{"compound": "La3ScO6", "space_group": "Ia-3", "method": "a fit to the RPA's screening (on r2SCAN's bands)", "screening wavenumber [Å⁻¹]": 1.35}
{"compound": "KHgAuSnTe4", "space_group": "C2", "method": "a fit to the RPA's screening (on r2SCAN's bands)", "screening wavenumber [Å⁻¹]": 1.10}
{"compound": "Y4BiIn3(AsO4)8", "space_group": "I-42m", "method": "a fit to the RPA's screening (on r2SCAN's bands)", "screening wavenumber [Å⁻¹]": 1.36}
{"compound": "Ag2CdSiSe4", "space_group": "I-42m", "method": "a fit to the RPA's screening (on r2SCAN's bands)", "screening wavenumber [Å⁻¹]": 1.21}
{"compound": "Be10O7N2", "space_group": "P3m1", "method": "a fit to the RPA's screening (on r2SCAN's bands)", "screening wavenumber [Å⁻¹]": 1.52}
{"compound": "SrMg(TeO3)2", "space_group": "Pnma", "method": "a fit to the RPA's screening (on r2SCAN's bands)", "screening wavenumber [Å⁻¹]": 1.31}
{"compound": "Ac2NI3", "space_group": "Pbcn", "method": "a fit to the RPA's screening (on r2SCAN's bands)", "screening wavenumber [Å⁻¹]": 1.23}